First-principles data

Formula  Symmetry  System  Method  Result
SrTaF7  P21/m  F interstitial (F_i)  r2SCAN with HSE06 band edges  ZPL energy for electron capture by the 0 charge state 4.69 eV; relaxation energy E_rel (electron capture, initial charge 0) 2.55 eV; average phonon energy for electron capture in charge state 0 50 meV; Huang–Rhys factor (lower bound) for electron capture in the 0 charge state 51.4; classical activation energy for non-radiative electron capture by a centre of charge 0 0.45 eV; peak emission energy Eem for electron capture at charge 0 (if radiative) 2.14 eV
LiAsF6  R-3  -  diffusion Monte Carlo on cohesion (with LDA's fixed nodes, against r2SCAN)  DMC correction to the cohesive energy 0.06 eV atom⁻¹